Task: estimate the r2SCAN+rVV10 result for Y$_{2}$ZrS$_{5}$ (Cmcm, orthorhombic).
Answer: principal EFG component V$_{zz}$ at the Y site 1.76 ×10²¹ V/m², (V$_{xx}$ − V$_{yy}$)/V$_{zz}$ at the Y site 0.38, principal EFG component V$_{zz}$ at the Zr site 7.81 ×10²¹ V/m², (V$_{xx}$ − V$_{yy}$)/V$_{zz}$ at the Zr site 0.35, magnitude of C$_{Q}$(Zr) 33.3 MHz and frequency of the uppermost Zr NQR line 9.75 MHz